First-principles data

- KLuSnO$_4$ in Pmc2$_1$: r2SCAN+rVV10 unit cell volume 377.4 Å³, number of atoms in the cell 28
- SnGe$_3$Se$_3$Te in Pm: rev-vdW-DF2 unit cell volume 207.3 Å³, number of formula units Z 1
- HfTiMoCu in F$\bar{4}$3m: r2SCAN meta-GGA unit cell volume 258.6 Å³, number of formula units Z 4
- TiMnAu$_4$ in C2/m: optPBE-vdW unit cell volume (Z = 2) 208.1 Å³
- σ-Nb$_2$Al: r2SCAN meta-GGA unit cell volume 512.7 Å³, number of formula units Z 10
- TiCo$_8$ in I4/mmm: r2SCAN meta-GGA unit cell volume 202.5 Å³, number of formula units Z 2
- Co2HfSi2 in I4/mmm: MACE-MPA-0 (machine-learned potential) unit cell volume 134.9 Å³, number of atoms in the cell 10, volume per atom 13.49 Å³
- BaSrPd$_2$Zn$_2$ in P$\bar{3}$m1: DFT (PBEsol) unit cell volume 145.4 Å³, number of formula units Z 1